| formula | space group | method | unit-cell volume (16 atoms) [Å³] |
|---|---|---|---|
| orthorhombic V<sub>2</sub>Ru<sub>5</sub>Ir | Amm2, No. 38 | r2SCAN | 215.8 |